Simulation summary

MoWO<sub>6</sub> (Cmm2, orthorhombic) | PET-MAD-S 1.6 (machine-learned potential) (remark: doubtful: the cell and its end members may not have kept one structure) | E<sub>mix</sub> (ref. WO<sub>3</sub> and MoO<sub>3</sub>, both P-421m) 6.266 meV per atom